Calculated properties

When NiGaO₃ (nickel gallium oxide) in P6₃/mmc, no. 194 is calculated with PBEsol, the volume of the unit cell is 98.55 Å³ and the number of formula units Z is 2.
When tetragonal tungstic oxide in P4/nmm, no. 129 is calculated with LDA, the volume of the unit cell is 107.7 Å³, the number of atoms in the cell is 8 and the volume per atom is 13.46 Å³.
We ran MS-PBEl on PuIr3B2 in P6/mmm and found that its volume of the unit cell (Z = 1) is 79.25 Å³ and its volume per atom is 13.21 Å³.
We ran r2SCAN+SOC on intermetallic Ti₅Ta in P6̄2m, no. 189 and found that its volume of the unit cell is 104.8 Å³ and its number of formula units Z is 1.
When Cd₂Mg₂SeTe₃ in Pmmm, no. 47 is calculated with r2SCAN, the volume of the unit cell is 208.4 Å³ and the number of formula units Z is 1.
We ran PBE on BaCeO2F2 in R3m and found that its volume of the unit cell (hexagonal axes) is 302.5 Å³ and its number of atoms in the cell is 18.
When C₅HfSi₂W₂ in R3m, no. 160 is calculated with HSE06, the volume of the unit cell (hexagonal axes, Z = 3) is 370.7 Å³.
We ran r2SCAN on Ti₃IrO (titanium iridium oxide) in I4/mcm, no. 140 and found that its volume of the unit cell (Z = 4) is 268.8 Å³.